{"compound": "Sr2SiSe2S2", "space_group": "Ama2", "method": "PBEsol, with the gap widened to HSE06's", "electronic permittivity with the gap widened to HSE06's": 4.8, "static permittivity with the gap widened to HSE06's": 11.1}
{"compound": "Rb2Al2Sb2O7", "space_group": "P-3m1", "system": "at 300 K", "method": "r2SCAN meta-GGA", "frequency below which heat is carried in 100 nm grains (50%) [cm-1]": 60, "frequency below which heat is carried in 100 nm grains (90%) [cm-1]": 184}